We ran r2SCAN on NpCrIn2O8 (#65) and found that its calculated band gap is 0.64 eV.
We ran DD-RSH-CAM on a vacancy on the oxygen sublattice (VO) in HgMg3O4 (#65) (Wyck. 4h, x/a = 0.22, y/b = 0, z/c = 0.5) (remark: further charges may be stable) and found that its transition level above valence band (+2/0) is 1.94 eV and its transition level below conduction band (+2/0) is 1.37 eV.
When CdMgSe2 (#122) is calculated with HSE06, the electronic permittivity is 5.03, the refractive index is 2.24, the birefringence is 0.000, the reflectance below the gap is 0.147 and the electronic polarisability is 14.9 Å³ per formula unit.
When Au3Pd3Sc (#148) is calculated with r2SCAN, the field gradient Vzz (Sc) is 0.51 ×10²¹ V/m², the field gradient's asymmetry (Sc) is 0.00, the quadrupole coupling size (Sc) is 2.69 MHz, the highest NQR line (Sc) is 0.577 MHz, the field gradient Vzz (Pd) is 4.36 ×10²¹ V/m² and the field gradient's asymmetry (Pd) is 0.67.
We ran r2SCAN on YPt2 on BP(001) and found that its interface energy is 0.78 J/m².
We ran r2SCAN on Mn2RhSi (I-4m2) and found that its gain of a spin spiral over the lowest collinear order is 15.1 meV per magnetic atom, its twist of the spin spiral is 249 ° per nm, its period of the spin spiral is 14 Å and its angle from collinear of the spiral's nearest spins that turn is 44 °.
We ran r2SCAN+U+rVV10 on V2Cs5Cl12 (#2) and found that its plasma frequency is 0.18 eV, its rms Fermi velocity is 0.41 ×10⁵ m/s, its resistivity times mean free path is 709 ×10⁻¹⁶ Ω m², its lowest plasma frequency is 0.03 eV, its highest plasma frequency is 0.29 eV and its resistivity times mean free path along best axis is 300 ×10⁻¹⁶ Ω m².
We ran r2SCAN on Au2BaSi (#122) and found that its states at the Fermi level is 0.083 per eV per atom.
We ran r2SCAN on RuAg3F8 (#21) and found that its states at the Fermi level is 0.14 per eV per atom.
When gallium antimonide is calculated with r2SCAN, the magnetic moment is 0.00 μB/atom.
We ran GLLB-SC on Zn3S2Te (#156) (-1% equibiaxial strain in (0001)) and found that its calculated band gap is 0.80 eV.
When O vacancy in Zr3TiO8 (I-42m) (site 8i at 0.21 0.21 0.16, in the growth that favours it most) is calculated with r2SCAN with HSE06 band edges (remark: further charges may be stable), the formation energy with Fermi level in mid gap is -0.84 eV.